Simulation summary

monoclinic Li₂Tl₂IrO₆ (space group C2/m, monoclinic) by r2SCAN → NN Ir–O separation 1.96 Å, NN Li–O separation 2.00 Å, NN Tl–O separation 2.34 Å
rhombohedral Ra₂GdBiO₆ (space group R3̄, rhombohedral) by r2SCAN → NN Bi–O separation 2.11 Å, NN Gd–O separation 2.26 Å, NN Ra–O separation 3.07 Å
tetragonal MgCuAg (space group P4/nmm, tetragonal) by r2SCAN → minimum Cu–Cu interatomic distance 2.48 Å, NN Mg–Cu separation 2.71 Å, NN Mg–Ag separation 2.85 Å
Co3InC (space group Pm-3m) by r2SCAN → NN Co–C separation 1.91 Å, NN Co–In separation 2.71 Å